DFT results

Crystal	Symmetry	Case	Method	Remark	Result
amorphous Y2O3 on GaAs	-	-	r2SCAN with hybrid band edges	a learned potential made the glass; this method failed its lab check	electron barrier 1.771 eV; hole barrier 2.461 eV
orthorhombic In$_{2}$Zn$_{9}$Ca$_{3}$	#71	-	r²SCAN	-	states at the Fermi level 0.38 per eV per atom
a-Ge$_{35}$Se$_{31}$Te$_{34}$	-	-	r2SCAN with HSE06's shift	a learned potential made the glass	refractive index at 1550 nm 3.691
SiS$_{2}$ (silicon disulfide)	-	two-dimensional crystal, bilayer, parallel stacking, S above subsurface S	LDA	-	ionization energy 6.58 eV
film of I4/mcm Pt$_{3}$Ge(101) on Fd$\bar{3}$m HfMo$_{2}$(111)	-	-	r2SCAN+rVV10	-	work of separation 5.36 J/m²; shortest distance across 2.67 Å; contact potential 0.570 eV
trigonal InAg$_{2}$Cs$_{3}$F$_{9}$	#164	-	r²SCAN	-	electrons per atom (filled shells, Cs 5p) 5.9; band centre from the Fermi level (filled shells, Cs 5p) -6.90 eV; electrons per atom (filled shells, Ag 4d) 9.6; band centre from the Fermi level (filled shells, Ag 4d) -2.21 eV; electrons per atom (filled shells, In 5s) 0.4; band centre from the Fermi level (filled shells, In 5s) -6.79 eV
orthorhombic ZnZrSc$_{2}$	#44	-	r²SCAN	-	mean Bader charge (Sc) 1.18 e; mean Bader charge (Zr) -0.59 e; mean Bader charge (Zn) -1.76 e
Sr₂AmVO₆	Fm3̄m	-	r²SCAN	-	wavelength (dip in reflectance) 600 nm; reflectance (dip in reflectance) 7 %
cubic Rh$_{3}$S$_{4}$	#227	-	r²SCAN	-	nearest neighbours (Rh–S) 2.27 Å
Mg3PtSn	C2/m	-	r²SCAN	-	states at Fermi level with spin-orbit coupling 0.32 per eV per atom
tetragonal Al$_{6}$WTi	#123	-	r²SCAN	metallic, and in good metals electrons carry most of the heat	bulk over shear modulus 1.29; longitudinal sound speed 7.19 km/s; transverse sound speed 4.43 km/s; mean sound speed 4.89 km/s; Debye temperature 589 K; minimum lattice thermal conductivity 1.5 W/(m K)
Zr3Rh2Ga4	P-6	-	r²SCAN	-	elastic constant (C11) 217 GPa; elastic constant (C12) 89.8 GPa; elastic constant (C13) 134 GPa; elastic constant (C33) 165 GPa; elastic constant (C44) 83.9 GPa